Calculated properties

r2SCAN gives tetragonal GaInTe5 (space group I-4) a unit-cell volume (14 atoms) of 481.8 Å³.

PBE+D3(BJ) gives orthorhombic LiC (space group Immm) a volume of the unit cell (8 atoms) of 89.16 Å³ and a volume per atom of 11.14 Å³.

PBE+U predicts that hexagonal Al4GaGd (space group P6_322) has a volume of the unit cell of 455.3 Å³, a number of atoms in the cell of 24 and a volume per atom of 18.97 Å³.

r2SCAN predicts that cubic GaZnScHf (space group F-43m) has a cell volume V (16 atoms) of 288.3 Å³.

GFN1-xTB (tight binding) gives orthorhombic AlGaInP3 (space group C222_1) a cell volume V of 553.0 Å³ and a number of formula units Z of 4.

SevenNet-l3i5 (machine-learned potential) gives trigonal Ga2NP (space group P3m1) a cell volume (4 atoms) of 65.01 Å³ and a volume per atom of 16.25 Å³.

PBEsol gives tetragonal SiGeS4 (space group I-4) a unit cell volume of 270.3 Å³ and a number of formula units Z of 2.

B3LYP gives cubic GaN a cell volume of 93.44 Å³, a number of formula units Z of 4 and a volume per atom of 11.68 Å³.

PBEsol gives trigonal Zn7CdS8 (space group P3m1) a unit-cell volume of 318.6 Å³, a number of formula units Z of 1 and a volume per atom of 19.91 Å³.

PBE gives L12 Sn3La (space group Pm-3m) a conventional cell volume of 111.6 Å³ and a number of atoms in the cell of 4.

r²SCAN+U gives monoclinic MoPb2KF8 (space group P2/m) a cell volume of 196.1 Å³, a number of formula units Z of 1 and a volume per atom of 16.34 Å³.

PET-OMat-S (machine-learned potential) predicts that Ti2CSi (space group Pmmn) has a conventional cell volume of 106.2 Å³ and a number of atoms in the cell of 8.

rVV10 gives triclinic C10H12Cl2AgN4O2 (space group P-1) a volume of the conventional unit cell of 323.1 Å³, a number of atoms in the cell of 31 and a volume per atom of 10.42 Å³.

r2SCAN predicts that tetragonal GaTa8 (space group I4/mmm) has a volume of the unit cell (Z = 2) of 319.3 Å³ and a volume per atom of 17.74 Å³.

PET-MAD-S 1.6 (machine-learned potential) gives osbornite (TiN) a conventional cell volume of 76.34 Å³ and a number of atoms in the cell of 8.

revPBE+D3 predicts that beta-tungsten oxide (W10O29) (remark: D3 may have made this false) has a volume of the unit cell (78 atoms) of 1114 Å³ and a volume per atom of 14.28 Å³.

r2SCAN predicts that rhombohedral NiPtGe2Si2 (space group R-3m) has a conventional cell volume (hexagonal axes) of 282.6 Å³ and a number of atoms in the cell of 18.

SevenNet-l3i5 (machine-learned potential) gives hexagonal TiPbN2 (space group P-6m2) a cell volume V of 58.69 Å³ and a number of formula units Z of 1.

r²SCAN+rVV10 predicts that monoclinic W2Ca2SrBa3O12 (space group Pm) has a conventional cell volume (20 atoms) of 289.2 Å³.

r²SCAN+SOC predicts that tetragonal Al4Ta2Sc (space group I4/mmm) has a conventional cell volume of 246.9 Å³, a number of atoms in the cell of 14 and a volume per atom of 17.63 Å³.

PET-OMAD-S (machine-learned potential) gives L12 SnPt3 (space group Pm-3m) a unit cell volume of 64.17 Å³ and a number of atoms in the cell of 4.

CHGNet 0.3.0 (machine-learned potential) predicts that tetragonal MoLi2NaO4 (space group P-42c) (remark: doubtful: it relaxed to a cell whose proportions differ from the given one's by over 8%) has a conventional cell volume (16 atoms) of 207.0 Å³.

PBEsol predicts that Ta2Mo (space group P4/nmm) has a cell volume of 100.7 Å³ and a number of atoms in the cell of 6.

r2SCAN gives rhombohedral PaCd2TlO6 (space group R3) a cell volume (hexagonal axes) of 432.9 Å³ and a number of formula units Z of 3.

HSE06 predicts that C11b AlCr2 has a unit-cell volume (6 atoms) of 73.15 Å³.

HSE06 gives orthorhombic Zn6Rh3Ta2Hf (space group Cmm2) a unit cell volume (Z = 2) of 368.2 Å³ and a volume per atom of 15.34 Å³.

r2SCAN predicts that monoclinic Al18Co8Mn9As (space group C2/m) has a conventional cell volume of 923.0 Å³ and a number of atoms in the cell of 72.

PBEsol gives AlIn3N4 (space group P-43m) a volume of the unit cell of 112.6 Å³ and a number of formula units Z of 1.

r2SCAN gives rhombohedral Ag4RbSb2 (space group R-3m) a volume of the unit cell (hexagonal axes) of 551.2 Å³ and a number of atoms in the cell of 21.

PBE predicts that Y2Cr5Mn (space group R3m) has a cell volume (hexagonal axes) of 1119 Å³ and a number of atoms in the cell of 72.

r2SCAN predicts that orthorhombic Na3N (space group Pnma) has a unit cell volume of 284.5 Å³, a number of atoms in the cell of 16 and a volume per atom of 17.78 Å³.

PBEsol predicts that orthorhombic Sn2Cd2Sr3 (space group Immm) has a unit cell volume (Z = 2) of 447.6 Å³.